Within r²SCAN, hexagonal BaPt3Al2 (P6/mmm) is found to have a conventional cell volume (Z = 1) of 114.1 Å³ and a volume per atom of 19.02 Å³. Within PET-OMat-S (machine-learned potential), cubic WP (F-43m) is found to have a volume of the conventional unit cell (Z = 4) of 160.2 Å³ and a volume per atom of 20.02 Å³. BaInO3 (Pm-3m) was studied in GGA-PBEsol, where its unit cell volume equals 73.84 Å³ and its number of atoms in the cell equals 5. orthorhombic Tl2Te5 (Cmc21) was studied in rev-vdW-DF2, where its unit cell volume equals 983.8 Å³ and its number of atoms in the cell equals 28. Within GGA-PBEsol, chalcopyrite CuGaS2 (I-42d) is found to have a volume of the conventional unit cell of 292.5 Å³ and a number of atoms in the cell of 16. tetragonal UCoBi2 (P4/nmm) was studied in r²SCAN, where its unit cell volume equals 194.1 Å³ and its number of atoms in the cell equals 8. Within HSEsol, tetragonal CdAlSiAs3 (I-42d) is found to have a unit cell volume (48 atoms) of 1104 Å³. Within r²SCAN, trigonal Li3Ag4F5 (P-3m1) is found to have a volume of the conventional unit cell of 136.8 Å³, a number of atoms in the cell of 12 and a volume per atom of 11.40 Å³. trigonal HgGaTeI (P3m1) was studied in PET-MAD-S 1.6+D3(BJ) (machine-learned potential), where its unit cell volume (Z = 1) equals 131.8 Å³. α-quartz SiO2 was studied in r²SCAN, where its unit cell volume (9 atoms) equals 113.2 Å³ and its volume per atom equals 12.58 Å³. Within r2SCAN+rVV10, AuNCO (Cmcm) is found to have a conventional cell volume of 240.8 Å³ and a number of formula units Z of 4. Within MACE-MPA-0 (machine-learned potential), tetragonal Na3TaSe4 (I-42m) is found to have a volume of the unit cell (Z = 2) of 523.9 Å³.